Calculated properties

ScCuIn2 (Cmcm) was studied in DFT-PBEsol, where its total magnetic moment per formula unit equals 0.00 μB. Within HSE03, cubic Gd<sub>2</sub>MnO<sub>6</sub>Ru (Fm-3m, cubic) (remark: another spin order may be lower) is found to have a total magnetic moment per formula unit of 17.34 μB. Within DFT (r2SCAN), cubic AuBiMg (F-43m, cubic) is found to have a total magnetic moment per formula unit of 0.00 μB. monoclinic Ge<sub>2</sub>O<sub>9</sub>Sb<sub>2</sub> (C2/c, monoclinic) was studied in DFT (r2SCAN), where its total magnetic moment per formula unit equals 0.00 μB. triclinic Cr<sub>3</sub>NaO<sub>12</sub>V<sub>4</sub> (P1, triclinic) was studied in DFT (r2SCAN) (remark: another spin order may be lower), where its total magnetic moment per formula unit equals 15.0 μB. Within DFT-PBEsol, orthorhombic FeNbO<sub>4</sub> (Cmcm, orthorhombic) (remark: another spin order may be lower) is found to have a total magnetic moment per formula unit of 4.78 μB. triclinic Br<sub>17</sub>Li<sub>10</sub>Sc<sub>3</sub>Te (P1, triclinic) was studied in DFT (r2SCAN), where its total magnetic moment per formula unit equals 0.00 μB. tetragonal Br<sub>3</sub>K<sub>5</sub>O<sub>2</sub> (P4/mmm, tetragonal) was studied in r2SCAN+rVV10, where its total magnetic moment per formula unit equals 0.00 μB. Within DFT (r2SCAN), trigonal BiMnO<sub>6</sub>Ta (P312, trigonal) is found to have a total magnetic moment per formula unit of 0.00 μB. trigonal LaO<sub>6</sub>TaZr (P321, trigonal) was studied in DFT (r2SCAN), where its total magnetic moment per formula unit equals 0.00 μB. Within DFT-PBEsol, rhombohedral MoNbTiV<sub>3</sub> (R3m, rhombohedral) is found to have a total magnetic moment per formula unit of 0.00 μB. orthorhombic GeNi<sub>2</sub>Y<sub>2</sub> (Immm, orthorhombic) was studied in DFT (r2SCAN), where its total magnetic moment per formula unit equals 0.00 μB. cubic AgCu<sub>4</sub>U (F-43m, cubic) was studied in HLE17 (remark: not the ground state), where its total magnetic moment per formula unit equals 3.23 μB. Within DFT (r2SCAN), hexagonal S<sub>3</sub>SbSc<sub>4</sub> (P6<sub>3</sub>/mmc, hexagonal) is found to have a total magnetic moment per formula unit of 0.00 μB. tetragonal BrGdS (P4/nmm, tetragonal) was studied in DFT (r2SCAN) (remark: another spin order may be lower), where its total magnetic moment per formula unit equals 7.00 μB. Within r2SCAN+rVV10, triclinic Ca<sub>2</sub>Ge<sub>2</sub>Li<sub>2</sub>Se<sub>3</sub>Sr<sub>2</sub>Te<sub>4</sub> (P1, triclinic) is found to have a total magnetic moment per formula unit of 0.00 μB.